Calculated properties

compound	space group	functional	remark	result
HLiMnO7P2	P-1	r2SCAN+U	-	unit cell volume (24 atoms) 256.6 Å³
AgBaGaMg	R3m	r2SCAN meta-GGA	-	volume of the unit cell (hexagonal axes) 341.0 Å³; number of atoms in the cell 12
CoFe7	R-3m	r2SCAN meta-GGA	-	cell volume (hexagonal axes, 24 atoms) 277.9 Å³
Zr3ZnIn2	P4/mmm	HSE06 hybrid DFT	-	conventional cell volume (Z = 1) 124.3 Å³; volume per atom 20.72 Å³
gallium monoxide	Pnnm	r2SCAN+rVV10	-	unit cell volume 119.4 Å³; number of atoms in the cell 8
alpha-platinum dioxide	P-3m1	optB86b-vdW	-	unit cell volume 35.22 Å³; number of atoms in the cell 3
orthorhombic tridymite (silica)	C2221	DFT (PBE)	-	volume of the unit cell (Z = 8) 377.1 Å³; volume per atom 15.71 Å³
TaTi3C2Ge2	Pmm2	r2SCAN meta-GGA	-	volume of the conventional unit cell (Z = 1) 114.3 Å³
LiIr2Si	Fm-3m	SevenNet-0 (machine-learned potential)	-	volume of the unit cell 197.2 Å³; number of formula units Z 4
MnNi2	C2/m	r2SCAN meta-GGA	not the ground state	conventional cell volume 138.8 Å³; number of formula units Z 4
PtSiTi	P63mc	PET-OMat-S (machine-learned potential)	-	volume of the conventional unit cell (6 atoms) 93.69 Å³
KB2F7	P21212	DFT (PBE)	-	unit cell volume (Z = 2) 401.8 Å³
BiSnGeO5	C2/c	r2SCAN meta-GGA	-	cell volume V (64 atoms) 929.9 Å³; volume per atom 14.53 Å³
Ag3Ca2Zn	Cm	r2SCAN meta-GGA	-	cell volume V 268.7 Å³; number of atoms in the cell 12; volume per atom 22.39 Å³
zinc sulfate	I-4	DFT-LDA	-	unit cell volume 169.7 Å³; number of atoms in the cell 12; volume per atom 14.14 Å³
δ-tantalum nitride	Fm-3m	optB88-vdW	-	cell volume V 85.22 Å³; number of atoms in the cell 8
lithium metaplumbate	C2/c	r2SCAN+rVV10	-	volume of the unit cell (24 atoms) 252.7 Å³
TiNb2CN2	I4/mmm	PET-MAD-S 1.6 (machine-learned potential)	-	unit cell volume 128.2 Å³; number of atoms in the cell 12
CHf6N2	P-31m	r2SCAN meta-GGA	-	volume of the unit cell (Z = 1) 141.8 Å³
S2Se2SnW	P-3m1	vdW-DF3-opt1	-	unit cell volume 128.4 Å³; number of formula units Z 1
AlCuIrZr	P4/nmm	r2SCAN meta-GGA	-	volume of the conventional unit cell (Z = 2) 124.8 Å³
MnNb5	Cmmm	r2SCAN meta-GGA	-	unit cell volume (12 atoms) 201.0 Å³
PPdSc	P-62m	HSE06 hybrid DFT	-	volume of the unit cell (9 atoms) 141.9 Å³
Lu2BiO2F5	Imm2	HSE06 hybrid DFT	-	unit-cell volume (Z = 2) 253.6 Å³; volume per atom 12.68 Å³